compound, space group, theory, result
NaSr5Mn6O18, No. 193, DFT-r2SCAN, volume of the conventional unit cell (Z = 2) 690.6 Å³
Cs3KNa4Se2Te2, I4mm, PET-OMat-S (machine-learned potential), volume of the unit cell 887.8 Å³; number of formula units Z 2; volume per atom 36.99 Å³
IrGe, No. 62, PET-MAD-S 1.6 (machine-learned potential), cell volume (Z = 4) 125.7 Å³
C16H6Cl2N4, No. 14, r2SCAN+D4, volume of the conventional unit cell (Z = 2) 630.5 Å³
Mn5Ti4O18, No. 2, DFT-r2SCAN, cell volume V (Z = 1) 276.8 Å³
SrYAgS2Se, Cmcm, DFT-PBEsol, volume of the conventional unit cell (Z = 4) 560.8 Å³; volume per atom 23.36 Å³
Cu2ZnGeSe2S2, No. 31, DFT-r2SCAN, conventional cell volume 321.4 Å³; number of formula units Z 2
AlNb3(AsO4)6, R3, DFT-r2SCAN, cell volume V (hexagonal axes) 1526 Å³; number of atoms in the cell 102
Ge7Sn3, Imm2, SevenNet-l3i5 (machine-learned potential), unit cell volume (20 atoms) 538.9 Å³; volume per atom 26.95 Å³
Mn2FeTe3, No. 167, DFT-PBEsol, volume of the conventional unit cell (hexagonal axes) 683.3 Å³; number of formula units Z 6; volume per atom 18.98 Å³
Ga3Bi3Al2O12, R3, DFT-PBEsol, cell volume V (hexagonal axes) 743.6 Å³; number of atoms in the cell 60
ordered Sn0.5Si2.5N4, No. 216, GFN1-xTB (tight binding), cell volume 528.5 Å³; number of atoms in the cell 56; volume per atom 9.438 Å³